DFT results

Ti8Cu3Zn in P4/mmm | r2SCAN | magnetic moment per atom: 0.00 μB/atom